CrFe3Co8 (Cm) | DFT-PBEsol (remark: doubtful) | unit cell volume: 251.1 Å³ | number of formula units Z: 2
Ti2WCo6Ni3 (R3m) | EAM (force field) | volume of the unit cell (hexagonal axes): 446.1 Å³ | number of formula units Z: 3
In2O2ClBr (No. 25) | r2SCAN+D3(BJ) | unit cell volume: 122.7 Å³ | number of atoms in the cell: 6 | volume per atom: 20.44 Å³
In2Li2SiS6 (No. 9) | DFT-HSE06 | unit-cell volume: 988.7 Å³ | number of atoms in the cell: 44
KBe4B3O9 (No. 13) | DFT-r2SCAN | unit cell volume: 310.1 Å³ | number of atoms in the cell: 34
FeMnCu2S4 (No. 82) | DFT-r2SCAN | unit cell volume: 295.4 Å³ | number of formula units Z: 2
monoclinic TaBiBa2O6 | PET-OMat-S+D3(BJ) (machine-learned potential) | unit cell volume (20 atoms): 318.6 Å³
AgZr2 (No. 139) | EAM (force field) (remark: doubtful: it relaxed to a cell whose proportions differ from the given one's by over 8%) | unit cell volume (6 atoms): 128.4 Å³